Within r²SCAN, HfRh₅ [Cmmm] (-1% biaxial strain in the (001) plane) is found to have a maximum distance from Hf to its first-shell neighbors of 2.790 Å and a lattice strain perpendicular to the (001) planes of 1.025 %.